Simulation summary

GaAl₂Sb₃ (space group P3m1) by PET-OMAD-S (machine-learned potential) => cell volume (6 atoms) 173.6 Å³